DFT results

Q: What does r²SCAN+rVV10 give for a neutral O-site vacancy (V_O) in anti-K2NiF4-type Ca₄OSb₂ (under oxygen-rich conditions)?
A: The formation energy is 6.79 eV.

Q: What does HSE06 give for a neutral P-on-As antisite in Al6P2AsSb3 [P3m1] (48-atom cell, from the pure elements) (remark: doubtful: it includes the strain energy of another functional's geometry)?
A: The formation energy is -0.02 eV.

Q: What does SevenNet-0 (machine-learned potential) give for a neutral Nb-on-Zr antisite defect (Nb_Zr) (next to 1 C and 5 N) in CN₅NbZr₅ [P4/mmm] (48-atom supercell, referenced to the pure elements)?
A: The formation energy is 1.31 eV.

Task: estimate the r2SCAN result for a neutral Y-site vacancy (V_Y) in InIrY₄ [F4̄3m] (24f (0.31, 0, 0), under yttrium-rich growth conditions).
Answer: formation energy 2.01 eV

Q: What does PBEsol give for a neutral Sc-site vacancy (V_Sc) in Li₂MnScSe₄ [P2/m] (32-atom supercell, referenced to the pure elements)?
A: The formation energy is 5.72 eV.

Q: What does r²SCAN+rVV10 give for a neutral Ca-on-Ni antisite defect (Ca_Ni) in Au₈CaNi₄ [C2/m] (26-atom supercell, referenced to the pure elements) (remark: doubtful: it includes the strain energy of another functional's geometry)?
A: The formation energy is -0.29 eV.

Task: estimate the PET-MAD-S 1.6 (machine-learned potential) result for a neutral Si-site vacancy (V_Si) (site 2 of 5) in CGe₅Si₅Sn [Pmm2] (48-atom supercell, referenced to the pure elements).
Answer: formation energy 2.70 eV

Q: What does HSE06 give for a neutral Ti-on-Cu antisite defect (Ti_Cu) in CuPdRhTi [Pmmm] (32-atom supercell, referenced to the pure elements) (remark: doubtful: it includes the strain energy of another functional's geometry)?
A: The formation energy is 0.18 eV.

Task: estimate the r²SCAN+D3(BJ)-ATM result for a neutral In vacancy in Ti9ZnIn2 [P4/mmm] (24-atom cell, from the pure elements).
Answer: formation energy 3.92 eV

Q: What does optB88-vdW give for a neutral Ge interstitial (Geᵢ) in Ge₁₃Sn [Imm2] (28-site supercell, μ_Sn at the Sn-rich limit) (remark: doubtful: it includes the strain energy of another functional's geometry)?
A: The formation energy is 4.00 eV.

Task: estimate the r²SCAN+rVV10 result for a neutral Te-site vacancy (V_Te) in BiLiSr₄Te₃ [P4/nmm] (under tellurium-rich conditions).
Answer: formation energy 4.59 eV

Task: estimate the r²SCAN+U result for a neutral O-site vacancy (V_O) in monoclinic perovskite BiMnO₃ [C2/c] (8f (0.1, 0.17, 0.08), under oxygen-rich growth conditions).
Answer: formation energy 2.60 eV

Q: What does r2SCAN give for a neutral Sn vacancy in Pd5SnP [P4/mmm] (Sn-rich)?
A: The formation energy is 1.89 eV.

Q: What does r²SCAN+rVV10 give for a neutral P vacancy in In4As3P [Pmm2] (P-rich)?
A: The formation energy is 2.70 eV.

Task: estimate the r2SCAN result for a neutral Cu-site vacancy (V_Cu) in CdCu₂GeSe₃Te [Cm] (under copper-rich conditions).
Answer: formation energy 0.18 eV

Q: What does r2SCAN give for a neutral Fr-site vacancy (V_Fr) in ClFr₂H [R3̄m] (28-atom supercell, referenced to the pure elements)?
A: The formation energy is 3.26 eV.